With r2SCAN meta-GGA, we obtain for LaNb6Sn6 (P6/mmm) a number of 5s electrons per tin atom in filled states of 1.3, a centroid of the occupied Sn 5s PDOS (E_F = 0) of -7.50 eV, a number of 5p electrons per tin atom in filled states of 2.7 and a centroid of the occupied Sn 5p PDOS (E_F = 0) of -2.57 eV. Calculations on YHfSn (P4/nmm) with r2SCAN meta-GGA yield a number of 4d electrons per yttrium atom in filled states of 2.0, a centroid of the occupied Y 4d PDOS (E_F = 0) of -1.79 eV, a number of 5d electrons per hafnium atom in filled states of 3.0, a centroid of the occupied Hf 5d PDOS (E_F = 0) of -1.39 eV, a number of 5s electrons per tin atom in filled states of 1.3 and a centroid of the occupied Sn 5s PDOS (E_F = 0) of -7.72 eV. With r2SCAN meta-GGA, we obtain for Ca10VO4(PO4)5F2 (Pm) a number of 2p electrons per fluorine atom in filled states of 5.8 and an occupied F 2p band center relative to the valence band maximum of -2.66 eV. Calculations on Cu₂Sc₃Ge₄ (C2/m, no. 12) with r2SCAN meta-GGA yield a number of 3d electrons per scandium atom in filled states of 1.9, a centroid of the occupied Sc 3d PDOS (E_F = 0) of -2.26 eV, a number of 3d electrons per copper atom in filled states of 9.7, a centroid of the occupied Cu 3d PDOS (E_F = 0) of -3.92 eV, a number of 4s electrons per germanium atom in filled states of 1.4 and a centroid of the occupied Ge 4s PDOS (E_F = 0) of -9.28 eV. With r2SCAN+rVV10, we obtain for HgAgRbBr₅ (C2/c, no. 15) a number of 4p electrons per bromine atom in filled states of 5.5 and a centroid of the occupied Br 4p PDOS (E_F = 0) of -1.90 eV. With r2SCAN+rVV10, we obtain for NpFr₂S₃ (C2/c, no. 15) a number of 6d electrons per neptunium atom in filled states of 2.5, a number of 5f electrons per neptunium atom in filled states of 3.9, an occupied Np 5f band center relative to the valence band maximum of -1.13 eV, a number of 3p electrons per sulfur atom in filled states of 4.7 and an occupied S 3p band center relative to the valence band maximum of -2.02 eV. Calculations on InPd₇ (I4/mmm, no. 139) with r2SCAN meta-GGA yield a number of 4d electrons per palladium atom in filled states of 9.3, a centroid of the occupied Pd 4d PDOS (E_F = 0) of -2.47 eV, a number of 5s electrons per indium atom in filled states of 1.1, a centroid of the occupied In 5s PDOS (E_F = 0) of -6.34 eV, a number of 5p electrons per indium atom in filled states of 1.9 and a centroid of the occupied In 5p PDOS (E_F = 0) of -3.71 eV. With r2SCAN meta-GGA, we obtain for DyCu2Si2 (I4/mmm) a number of 5d electrons per dysprosium atom in filled states of 2.4, a centroid of the occupied Dy 5d PDOS (E_F = 0) of -3.05 eV, a number of 3d electrons per copper atom in filled states of 9.7, a centroid of the occupied Cu 3d PDOS (E_F = 0) of -3.92 eV, a number of 3p electrons per silicon atom in filled states of 3.2 and a centroid of the occupied Si 3p PDOS (E_F = 0) of -3.73 eV. Calculations on TlLaMgTe3 (Cmcm) with r2SCAN+rVV10 yield a number of 6s electrons per thallium atom in filled states of 2.0, an occupied Tl 6s band center relative to the valence band maximum of -4.62 eV, a number of 6p electrons per thallium atom in filled states of 1.0, a number of 5d electrons per lanthanum atom in filled states of 1.9, a number of 4f electrons per lanthanum atom in filled states of 0.2 and an occupied La 4f band center relative to the valence band maximum of -0.93 eV. Calculations on LaP₅O₁₄ (P1, no. 1) with r2SCAN meta-GGA yield a number of 5d electrons per lanthanum atom in filled states of 1.0, an occupied La 5d band center relative to the valence band maximum of -3.62 eV, a number of 4f electrons per lanthanum atom in filled states of 0.2, an occupied La 4f band center relative to the valence band maximum of -2.40 eV, a number of 3p electrons per phosphorus atom in filled states of 1.2 and an occupied P 3p band center relative to the valence band maximum of -5.95 eV. Calculations on Ru₄NbHf₃ (Pmmm, no. 47) with r2SCAN meta-GGA yield a number of 5d electrons per hafnium atom in filled states of 2.9, a centroid of the occupied Hf 5d PDOS (E_F = 0) of -3.39 eV, a number of 4d electrons per niobium atom in filled states of 4.0, a centroid of the occupied Nb 4d PDOS (E_F = 0) of -3.45 eV, a number of 4d electrons per ruthenium atom in filled states of 7.3 and a centroid of the occupied Ru 4d PDOS (E_F = 0) of -3.28 eV. With r2SCAN meta-GGA, we obtain for YNiPdSi2 (I-4m2) a number of 3p electrons per silicon atom in filled states of 3.0 and a centroid of the occupied Si 3p PDOS (E_F = 0) of -3.67 eV.